First-principles data

AlMgNiPt [F4̄3m]
functional: EAM (force field)
volume of the conventional unit cell (Z = 4): 259.3 Å³
volume per atom: 16.21 Å³

W3Ag [R-3m]
functional: rSCAN
volume of the conventional unit cell (hexagonal axes): 190.7 Å³
number of atoms in the cell: 12

In2GaN3 [Pm]
functional: PET-OMat-S (machine-learned potential)
volume of the conventional unit cell (12 atoms): 174.7 Å³

L10 MnRh [P4/mmm]
functional: MACE-MPA-0 (machine-learned potential)
volume of the conventional unit cell (2 atoms): 28.30 Å³

Ni3Sn-type Mn₃Sn
functional: MACE-MPA-0 (machine-learned potential)
volume of the conventional unit cell: 111.2 Å³
number of atoms in the cell: 8

FeSi₂Ti₂ [C2/m]
functional: DFT (LDA)
volume of the conventional unit cell: 267.5 Å³
number of formula units Z: 4

elemental silver
functional: GFN1-xTB (tight binding)
volume of the conventional unit cell (4 atoms): 75.64 Å³
volume per atom: 18.91 Å³

Al₇Cu₁₆Er₆ [Fm3̄m]
functional: DFT-r2SCAN
volume of the conventional unit cell: 1801 Å³
number of formula units Z: 4
volume per atom: 15.53 Å³

ordered Sr₀.₇₅Ca₀.₂₅O [Pm3̄m]
functional: DFT-r2SCAN
volume of the conventional unit cell: 131.3 Å³
number of atoms in the cell: 8

CsReS₄ [I4₁/amd]
functional: MACE-MPA-0+D3(BJ) (machine-learned potential)
volume of the conventional unit cell: 767.2 Å³
number of atoms in the cell: 24
volume per atom: 31.97 Å³

Ca₂Ni₅Zn₅ [Pmmm]
functional: DFT-r2SCAN
volume of the conventional unit cell: 178.8 Å³
number of formula units Z: 1
volume per atom: 14.90 Å³

Ca3YLu2Co6 [Cmmm]
functional: r2SCAN+rVV10
volume of the conventional unit cell: 427.4 Å³
number of atoms in the cell: 24

Ba₂O₆SnZr [Fm3̄m]
functional: DFT-PBE
volume of the conventional unit cell (Z = 4): 594.0 Å³

ordered Sn₀.₂₅Si₀.₇₅ [R3m]
functional: GFN1-xTB (tight binding)
volume of the conventional unit cell (hexagonal axes, 12 atoms): 289.4 Å³
volume per atom: 24.12 Å³

HgK₂Se₄Ti [I4̄2m]
functional: DFT-PBEsol
volume of the conventional unit cell (Z = 2): 424.8 Å³
volume per atom: 26.55 Å³

AsTe2I [Pmma]
functional: PET-MAD-S 1.6 (machine-learned potential)
volume of the conventional unit cell (8 atoms): 268.8 Å³